crystal, space group, theory, result
TaCo3, R-3m, r²SCAN, "conventional cell volume (hexagonal axes, 36 atoms) 420.1 Å³"
BaLaIr, P3m1, GGA-PBEsol, conventional cell volume (Z = 1) 109.4 Å³